DFT results

r2SCAN with HSE06 band edges predicts that a Nb-for-Ti substitution in TiZrBa₂O₆ (space group Fm3̄m) (remark: further charges may be stable) has a no. of unpaired e⁻ (charge +1) of 0.00 and a no. of unpaired e⁻ (charge 0) of 1.